| Formula | Space group | Theory | Result |
|---|---|---|---|
| ZnAs | Imm2 | DFT-r2SCAN | distance to the convex hull 88 meV atom⁻¹; cohesive energy Ec 2.30 eV atom⁻¹; density of states at the Fermi energy 0.25 per eV per atom; unrenormalised electronic heat capacity coefficient 1.20 mJ/(mol K²); density ρ 5.72 g/cm^3 |
| SnSrSe3 | Pnma | r2SCAN+rVV10 | isochoric molar heat capacity at 50 K 52.0 J/(mol K); isochoric molar heat capacity at 100 K 94.5 J/(mol K); isochoric molar heat capacity at 200 K 116.0 J/(mol K); isochoric molar heat capacity at 298 K 120.5 J/(mol K); isochoric molar heat capacity at 600 K 123.5 J/(mol K); isochoric molar heat capacity at 1000 K 124.5 J/(mol K) |
| Cr2Ca2N3 | C2/m | PBEsol+DMFT | Sommerfeld parameter γ 14.154 mJ/(mol K²) |
| Ti4W8Au3 | I4/mmm | r2SCAN, quasi-harmonic to first order, at constant pressure, with the electrons' part, if any | constant-pressure heat capacity Cp at 300 K computed with the r2SCAN functional 362 J/(mol K) |